Ca2LaN2 [P-3m1], spin-orbit: if heavy by r²SCAN → 300 K resistivity of 8-nm-wide square nanowires from r2SCAN, corrected for spin-orbit interaction where applicable 37.1 μΩ·cm